* Hg$_4$Zn$_3$Se$_2$Te$_5$ (R3m): BEEF-vdW lowest Γ-point phonon frequency excluding acoustic modes (imaginary reported as negative) 13.51 1/cm
* VW$_3$ (P4/mmm): DFT-PBEsol lowest Γ-point phonon frequency excluding acoustic modes (imaginary reported as negative) 154.3 1/cm, phonon contribution to the basal-plane electrical resistivity at 300 K 4.158 μΩ-cm, phonon-limited resistivity along the c axis at 300 K 4.138 μΩ-cm, λ$_{ep}$ 0.173, mean free path l$_e$ of conduction electrons at 300 K 24.91 nm
* ZrRuRhGa (F-43m), +2.25% shear strain between [110] and [001]: SevenNet-l3i5 (machine-learned potential) lowest Γ-point phonon frequency excluding acoustic modes (imaginary reported as negative) 108.8 1/cm
* YZrZn$_2$ (Amm2): DFT-PBEsol lowest Γ-point phonon frequency excluding acoustic modes (imaginary reported as negative) 109.8 1/cm
* MgBeSn$_2$P$_2$As$_2$ (P1), +3% (001) biaxial strain, out-of-plane dimension fixed: hybrid DFT (HSE06) lowest Γ-point phonon frequency excluding acoustic modes (imaginary reported as negative) 88.40 1/cm
* AlGa$_2$NAs$_2$ (Imm2), +2.25% [100] uniaxial strain, lateral dimensions fixed: DFT (r2SCAN) lowest Γ-point phonon frequency excluding acoustic modes (imaginary reported as negative) 76.11 1/cm
* ordered Mg$_{0.4}$Cd$_{0.6}$S (R$\bar{3}$m), (10$\bar{1}$0)-plane biaxial strain: -1%: DFT-PBEsol lowest Γ-point phonon frequency excluding acoustic modes (imaginary reported as negative) 53.76 1/cm
* ilmenite-type calcium tin oxide, [11$\bar{2}$0] axis strained uniaxially by -1%: CAM-B3LYP lowest Γ-point phonon frequency excluding acoustic modes (imaginary reported as negative) 161.0 1/cm
* ilmenite-type zinc metatitanate (R$\bar{3}$): DFT-PBEsol lowest Γ-point phonon frequency excluding acoustic modes (imaginary reported as negative) 135.1 1/cm, ε$_∞$ (isotropic average) 5.903, long-wavelength refractive index n$_∞$ averaged over polarisation directions 2.429, birefringence Δn (n$_e$ − n$_o$) -0.236
* YAg (P6$_3$/mmc): DFT (r2SCAN) lowest Γ-point phonon frequency excluding acoustic modes (imaginary reported as negative) 91.15 1/cm
* In$_3$P$_2$As (P6$_3$mc): GFN1-xTB (tight binding) lowest Γ-point phonon frequency excluding acoustic modes (imaginary reported as negative) 23.26 1/cm
* boron monoselenide (BSe) (R$\bar{3}$m), (0001)-plane biaxial strain: -0.8%: PET-MAD-S 1.6+D3(BJ) (machine-learned potential) lowest Γ-point phonon frequency excluding acoustic modes (imaginary reported as negative) 130.5 1/cm, directionally averaged lattice thermal conductivity κ$_L$ at 300 K 70.38 W/m·K, basal-plane (⊥ c) lattice thermal conductivity at T = 300 K 103.7 W/m·K, c-axis κ$_{lat}$ at 300 K 3.829 W/m·K, isotopically pure lattice thermal conductivity κ$_{pure}$ at 300 K, averaged over x, y and z 147.8 W/m·K
* vanadium(IV) telluride (VTe$_2$) (R3m), in the unit cell of TaTe$_2$: rVV10 lowest Γ-point phonon frequency excluding acoustic modes (imaginary reported as negative) 81.09 1/cm
* mercuric molybdate (HgMoO$_4$) (C2/c), (100)-plane biaxial strain: +1.2%: DFT (r2SCAN) lowest Γ-point phonon frequency excluding acoustic modes (imaginary reported as negative) 62.16 1/cm, ε$_∞$ (isotropic average) 4.867, long-wavelength refractive index n$_∞$ averaged over polarisation directions 2.206
* SrCaNi$_2$Zn (Imm2), in the unit cell of SrCaPd$_2$Zn: DFT-PBEsol lowest Γ-point phonon frequency excluding acoustic modes (imaginary reported as negative) 88.98 1/cm
* In$_5$GaN$_5$As (P3m1): DFT (r2SCAN) lowest Γ-point phonon frequency excluding acoustic modes (imaginary reported as negative) 26.52 1/cm
* ordered In$_{0.5}$Ga$_{1.5}$O$_3$ (R$\bar{3}$): DFT (r2SCAN) lowest Γ-point phonon frequency excluding acoustic modes (imaginary reported as negative) 110.8 1/cm, directionally averaged lattice thermal conductivity κ$_L$ at 300 K 5.698 W/m·K, basal-plane (⊥ c) lattice thermal conductivity at T = 300 K 6.154 W/m·K, isotopically pure lattice thermal conductivity κ$_{pure}$ at 300 K, averaged over x, y and z 5.708 W/m·K
* BaPtGaSn$_2$ (Imm2): DFT-PBEsol lowest Γ-point phonon frequency excluding acoustic modes (imaginary reported as negative) 38.57 1/cm
* ordered Cd$_{0.25}$Hg$_{0.75}$S$_{0.25}$Te$_{0.75}$ (Amm2), (001)-plane biaxial strain: +1.6%: GAM lowest Γ-point phonon frequency excluding acoustic modes (imaginary reported as negative) 18.65 1/cm
* AlB$_3$P$_3$As (Pm): GFN1-xTB (tight binding) lowest Γ-point phonon frequency excluding acoustic modes (imaginary reported as negative) -50.06 1/cm
* Al$_2$BNP$_2$ (Cm): hybrid DFT (HSE06) lowest Γ-point phonon frequency excluding acoustic modes (imaginary reported as negative) 187.8 1/cm
* Ti3C (R-3c): DFT-PBEsol lowest Γ-point phonon frequency excluding acoustic modes (imaginary reported as negative) 66.81 1/cm
* τ-manganese aluminum, (110)-plane biaxial strain: -0.8%: SevenNet-l3i5 (machine-learned potential) lowest Γ-point phonon frequency excluding acoustic modes (imaginary reported as negative) 268.6 1/cm
* K$_2$ThSnS$_4$ (P2/m): DFT (r2SCAN) lowest Γ-point phonon frequency excluding acoustic modes (imaginary reported as negative) 20.73 1/cm, ε$_∞$ (isotropic average) 5.447, long-wavelength refractive index n$_∞$ averaged over polarisation directions 2.334